Calculated properties

When N2S4O2 [P-1] is calculated with r2SCAN+rVV10, the splitting of the top two valence bands is 0.04 eV. We ran r²SCAN on TlBa2PaO6 [C2/m] and found that its splitting of the top two valence bands is 0.09 eV. When Sr2B5O10H [P21/c] is calculated with r²SCAN, the splitting of the top two valence bands is 0.00 eV. When Ti2SrF10 [C2/c] is calculated with r²SCAN, the splitting of the top two valence bands is 0.00 eV. When C12H16CaN12O16Rb2 [C2/m] is calculated with r2SCAN+rVV10, the splitting of the top two valence bands is 0.00 eV. When C10H7Cl2NO [P-1] is calculated with r2SCAN+rVV10, the splitting of the top two valence bands is 0.43 eV. When Hg3CsCl7 [C2/m] is calculated with r2SCAN+rVV10, the splitting of the top two valence bands is 0.00 eV. When Mg3La2SiP6 [Pnma] is calculated with r²SCAN, the splitting of the top two valence bands is 0.00 eV. We ran r²SCAN on SrMg(CO3)2 [R-3] and found that its splitting of the top two valence bands is 0.04 eV. We ran r²SCAN on BaWO6Se [P21/c] and found that its splitting of the top two valence bands is 0.00 eV. We ran r²SCAN on Rb2NaGaO3 [C2/m] and found that its splitting of the top two valence bands is 0.04 eV. We ran r²SCAN on BaNaB5O9 [P21/c] and found that its splitting of the top two valence bands is 0.00 eV. We ran r2SCAN+rVV10 on ordered In0.25Ga0.75Sb [P-43m] and found that its splitting of the top two valence bands is 0.00 eV. When Ca6SeS5 [C2/m] is calculated with r²SCAN, the splitting of the top two valence bands is 0.00 eV. We ran r2SCAN+rVV10 on CaNa2I2Br2 [C2/m] and found that its splitting of the top two valence bands is 0.08 eV. When TiNa2Sb2Se6 [C2/m] is calculated with r2SCAN+rVV10, the splitting of the top two valence bands is 1.35 eV. We ran r²SCAN on SnSrF6 [R-3m] and found that its splitting of the top two valence bands is 0.48 eV. We ran r2SCAN+rVV10 on Rb2PdI3Br [Amm2] and found that its splitting of the top two valence bands is 0.09 eV. When HfKS3 [C2/c] is calculated with r2SCAN+rVV10, the splitting of the top two valence bands is 0.00 eV. We ran r²SCAN on GaP3O9 [P21/c] and found that its splitting of the top two valence bands is 0.00 eV. We ran r²SCAN on KAsO3 [P-1] and found that its splitting of the top two valence bands is 0.00 eV. We ran r2SCAN+rVV10 on PaPdRbS3 [Cmcm] and found that its splitting of the top two valence bands is 0.00 eV. We ran r2SCAN+rVV10 on HfTb2Tl2Se6 [C2/m] and found that its splitting of the top two valence bands is 0.53 eV. We ran r²SCAN on LuBiO4 [I41/a] and found that its splitting of the top two valence bands is 0.00 eV. We ran r²SCAN on AuLuBa2O6 [Fm-3m] and found that its splitting of the top two valence bands is 0.00 eV. We ran r2SCAN+rVV10 on Cs2Rb3H5 [C2/m] and found that its splitting of the top two valence bands is 0.21 eV. We ran r2SCAN+rVV10 on CaNaAs [F-43m] and found that its splitting of the top two valence bands is 0.00 eV. When RbLiMg(BH4)4 [Aea2] is calculated with r²SCAN, the splitting of the top two valence bands is 0.00 eV. When Sn3Se2S2 [C2/m] is calculated with r2SCAN+rVV10, the splitting of the top two valence bands is 0.44 eV. We ran r²SCAN on BaTiO3 [P-3m1] and found that its splitting of the top two valence bands is 0.00 eV. When SrCdF4 [I41/a] is calculated with r²SCAN, the splitting of the top two valence bands is 0.00 eV. When MgCaF4 [P4/nbm] is calculated with r²SCAN, the splitting of the top two valence bands is 0.00 eV.